[DFT-HSE06] SrLaCuGa (space group #216): volume of the unit cell = 434.4 Å³, number of atoms in the cell = 16
[HSEsol+SOC] CaOF (space group C2/m): volume of the unit cell (12 atoms) = 152.7 Å³
[DFT-r2SCAN] Na₄Mg₄RuBi₃ (space group #2): volume of the unit cell = 654.2 Å³, number of atoms in the cell = 24, volume per atom = 27.26 Å³
[DFT-r2SCAN] Ir₃Si₂ (space group #164): volume of the unit cell = 70.51 Å³, number of formula units Z = 1
[PBE+D3(BJ)] 3R-MoSe2 (space group R3m): volume of the unit cell (hexagonal axes, Z = 3) = 177.3 Å³
[MACE-MPA-0 (machine-learned potential)] rutile MgF₂ (space group #136): volume of the unit cell (Z = 2) = 68.53 Å³
[r²SCAN+rVV10] B1 InN: volume of the unit cell (8 atoms) = 100.3 Å³
[DFT-r2SCAN] ReZn (space group #166): volume of the unit cell (hexagonal axes, Z = 3) = 85.74 Å³, volume per atom = 14.29 Å³
[r²SCAN+D3(BJ)-ATM] C₁₇H₁₅PO₄ (space group #1) (remark: doubtful: the cell isn't fully relaxed): volume of the unit cell (37 atoms) = 347.1 Å³
[DFT-r2SCAN] ZrTiZnN (space group Cmcm): volume of the unit cell = 223.2 Å³, number of formula units Z = 4, volume per atom = 13.95 Å³
[DFT-r2SCAN] NdWN₃ (space group #33): volume of the unit cell = 252.8 Å³, number of atoms in the cell = 20, volume per atom = 12.64 Å³
[DFT-PBE] GaAl2NSb2 (space group Imm2): volume of the unit cell (Z = 2) = 268.0 Å³
[DFT-r2SCAN] NiTiTe₂ (space group #156): volume of the unit cell = 98.80 Å³, number of atoms in the cell = 4
[DFT-r2SCAN] LiSrP (space group P4/nmm): volume of the unit cell (Z = 2) = 130.5 Å³, volume per atom = 21.76 Å³
[SCAN+rVV10] RbY₂TlSe₄ (space group #187): volume of the unit cell = 234.9 Å³, number of formula units Z = 1
[r²SCAN+rVV10] Hg₄SbF₅ (space group #5): volume of the unit cell = 375.8 Å³, number of atoms in the cell = 20, volume per atom = 18.79 Å³
[DFT-r2SCAN] HfFeGe (space group P4/nmm): volume of the unit cell = 95.64 Å³, number of atoms in the cell = 6
[r²SCAN+rVV10] inverse perovskite La₃InO: volume of the unit cell = 129.7 Å³, number of atoms in the cell = 5
[DFT-PBEsol] ZrTi₃O₈ (space group #6): volume of the unit cell = 210.3 Å³, number of formula units Z = 1, volume per atom = 17.52 Å³
[DFT (LDA)] InGaTe2 (space group P-6m2): volume of the unit cell = 247.9 Å³, number of formula units Z = 2
[DFT-r2SCAN] NbFeSn (space group F-43m): volume of the unit cell = 219.8 Å³, number of formula units Z = 4
[DFT-r2SCAN] Hf₃TaRh (space group #107): volume of the unit cell = 192.2 Å³, number of atoms in the cell = 10
[DFT-r2SCAN] Zr₃Ga₄ (space group #71): volume of the unit cell = 261.0 Å³, number of atoms in the cell = 14
[PET-OMat-S (machine-learned potential)] RuMo₂Pd (space group #123): volume of the unit cell = 62.38 Å³, number of atoms in the cell = 4, volume per atom = 15.60 Å³
[DFT-r2SCAN] HfZr₂NbN₄ (space group #160): volume of the unit cell (hexagonal axes) = 278.5 Å³, number of formula units Z = 3
[SevenNet-0 (machine-learned potential)] MgZnO₂ (space group #8): volume of the unit cell = 394.3 Å³, number of formula units Z = 8
[DFT-PBE] NbFe₃B₂ (space group #191): volume of the unit cell = 60.30 Å³, number of formula units Z = 1, volume per atom = 10.05 Å³
[HSEsol] Tl₂AgI₃ (space group #148): volume of the unit cell (hexagonal axes) = 1827 Å³, number of formula units Z = 9
[PET-OMat-S (machine-learned potential)] LaAuIn (space group P-62m): volume of the unit cell (9 atoms) = 232.7 Å³, volume per atom = 25.86 Å³
[PET-OMat-S (machine-learned potential)] purple gold (AuAl₂): volume of the unit cell (Z = 4) = 221.5 Å³
[DFT-r2SCAN] Cs₃(BF₄)F₂ (space group #36): volume of the unit cell (Z = 4) = 988.8 Å³
[DFT-HSE06] Ti₂V₄Pd₃ (space group #42): volume of the unit cell (Z = 4) = 521.7 Å³